Computed values

With PBEsol, we obtain for octalithium stannate [R3̄, rhombohedral] a unit-cell volume (hexagonal axes, Z = 3) of 393.9 Å³.

Calculations on Al1 H5 K2 [P4/mmm, tetragonal] with PET-OMAD-S (machine-learned potential) yield a unit-cell volume of 120.7 Å³ and a number of atoms in the cell of 8.

Calculations on C₄H₈N₂O₂Se [P1̄, triclinic] with PET-MAD-S 1.6+D3(BJ) (machine-learned potential) yield a unit-cell volume (34 atoms) of 329.2 Å³ and a volume per atom of 9.682 Å³.

Calculations on ZrHf2S [Cmcm] with PBEsol yield a unit-cell volume (16 atoms) of 294.8 Å³.

Calculations on iron selenide [P6₃/mmc, hexagonal] with OFR2 (remark: doubtful) yield a unit-cell volume (Z = 2) of 61.95 Å³ and a volume per atom of 15.49 Å³.

Calculations on Cr4 Ga1 [I4/m, tetragonal] with PBEsol yield a unit-cell volume (10 atoms) of 116.9 Å³.

Calculations on Co4 Pt3 Rh1 [C2/m, monoclinic] with r2SCAN yield a unit-cell volume (16 atoms) of 210.4 Å³.

With PBEsol, we obtain for Si2 Ta1 Zr1 [Pmmm, orthorhombic] a unit-cell volume of 65.74 Å³ and a number of atoms in the cell of 4.